Simulation summary

MgRhTe (space group F-43m) was studied in r2SCAN+rVV10, where its magnetic moment equals 0.00 Bohr magnetons per atom.
Within DD-RSH-CAM, Al4N3P (space group Cm) (+1.5% shear deformation between [010] and [100]) is found to have a calculated band-gap energy of 1.49 eV.
Within GGA-PBEsol, the (01-15) facet of CoNiSi4 (space group R-3m) (spin polarisation off) is found to have a surface energy per unit area of 1.78 J m⁻².
Within r2SCAN+rVV10, C14H8N6Ni2 (space group C2/c) is found to have an average Bader charge of Ni of 1.06 e, an average Bader charge of C of 0.39 e, an average Bader charge of N of -1.39 e and an average Bader charge of H of 0.10 e.
Within r2SCAN+U, doubly ordered perovskite NaHoNiWO6 is found to have a distance between the nearest tungsten and oxygen atoms of 1.81 angstrom, a distance between the nearest nickel and oxygen atoms of 2.05 angstrom, a distance between the nearest holmium and oxygen atoms of 2.23 angstrom and a distance between the nearest sodium and oxygen atoms of 2.28 angstrom.
Within GGA-PBEsol, CsRbLi2Cd2Te4 (space group C222) is found to have an ε_s of 11.5.
Within PET-OMAD-S (machine-learned potential), ScRh3 (space group Pm-3m) (remark: without LO-TO splitting) is found to have a highest Γ-point phonon frequency of 254 cm-1.
Within HSE, C15H13NO (space group Cc) is found to have a calculated minimum direct band gap of 3.94 eV and a calculated band gap with SOC of 3.63 eV.
Within r²SCAN, MgScPt2Ga2 (space group P-3m1) is found to have a product of resistivity and electron mean free path along the c direction of 10.48 10⁻¹⁶ Ω m².
Within HISS, Sn4CGe3 (space group P3m1) (+5.4% shear deformation between [0001] and [1-100]) is found to have a D(E) averaged from about 0.2 eV below to about 0.2 eV above E_F of 0.076 states/eV per atom, an energy relative to the unstrained structure of 8.310 meV/atom and a τ of 1.992 GPa.
Within r2SCAN with HSE06 band edges, a film of Ti2N on InAlAs2(110) (remark: this method failed its lab check) is found to have an n-type Schottky barrier of 0.43 eV and a p-type Schottky barrier of 0.93 eV.
Within HSE06 + spin-orbit coupling, holes in rock-salt CaS (space group Fm-3m) is found to have a peak thermoelectric power factor per relaxation time at 300 K for a thermopower magnitude of 100 μV/K or more of 8.3 ×10¹⁰ W/(m K² s).
Within r²SCAN, K2Ag2TeO6 (space group C2/m) is found to have an electron mass parallel to the b-axis of 4.3 m_0 and an effective mass of electrons along the crystallographic a axis of 7.4 m_0.
A substitutional S impurity at the O site (S_O) in witherite (barium carbonate) (Wyckoff 4c, x = 0.09, y = 0.25, z = 0.6) was studied in r2SCAN with HSE06 band edges (remark: further charges may be stable), where its full width at half maximum of the emission band at 300 K for electron capture at charge +1 equals 0.66 eV.
La12SnSi6 (space group Im-3) was studied in r²SCAN, where its average Bader charge of La equals 0.99 e, its average Bader charge of Sn equals -2.12 e and its average Bader charge of Si equals -1.51 e.
Zr3Fe4Ge4 (space group Immm) was studied in r²SCAN, where its density of states at the Fermi level equals 0.49 per eV per atom.
SrLaVO4 (space group Cmmm) was studied in SevenNet-0 (machine-learned potential), where its atomic volume equals 14.0 Å^3/atom.
PdTiSe2 (space group P2_1/c) was studied in r2SCAN+rVV10, where its average Bader charge of Pd equals -0.31 e, its average Bader charge of Ti equals 1.62 e and its average Bader charge of Se equals -0.65 e.
Electron transport in Ag2HgGeS4 (space group Pc) was studied in r2SCAN + spin-orbit coupling (remark: The undoped crystal's own electrons and holes change the coefficient by 10 μV/K or more up to 10¹⁸ per cm³ at 900 K, and the second set's often at heavier doping and lower temperature too. Those values hang on the gap, and on giving electrons and holes the same relaxation time. r2SCAN usually makes a gap too narrow. HSE06 gives these bands a gap of 1.54 eV), where its Seebeck coefficient (1e+18 cm⁻³ doping, 300 K) equals -242 μV/K, its Seebeck coefficient (1e+19 cm⁻³ doping, 300 K) equals -88 μV/K and its Seebeck coefficient (1e+20 cm⁻³ doping, 300 K) equals -26 μV/K.
Within r²SCAN, ordered CuSe0.5S0.5 (space group I-42d) is found to have a density of states at the Fermi level of 0.82 per eV per atom.
Within r²SCAN, SiS (silicon monosulfide) (space group Cmc2_1) is found to have an E_g (r2SCAN, no SOC) of 0.36 eV.
Within r²SCAN, CaCoN (space group P42/mmc) is found to have a density ρ of 4.20 g cm⁻³, a decomposition energy (negative if stable) of -21 meV/atom and a cohesive energy E_c of 4.58 eV per atom.
BaCO3(100) (Pnma) covered by YCrO3(110) (Pnma) was studied in r2SCAN+rVV10, where its work of interfacial separation equals 1.45 J m⁻², its shortest interatomic distance across the interface equals 1.98 angstrom and its interfacial dipole energy equals 0.426 eV.
RbSc5Te4Se4 (space group Cm) (+3.6% equibiaxial strain in (001)) was studied in CHGNet 0.3.0+D3(BJ) (machine-learned potential), where its energy relative to the unstrained structure equals 7.118 meV/atom and its mean in-plane normal stress in the tension-positive convention equals 1.139 GPa.